Janus PtSSe (space group P3m1), sheet, 3 layers / PBE+D3(BJ) / cleaving energy 0.8 J/m^2
BiSb$_{3}$SeTe$_{5}$ (space group Cm, monoclinic), nanosheet, layer number N = 1 / PBE+D3(BJ) / cleaving energy 0.5 J/m^2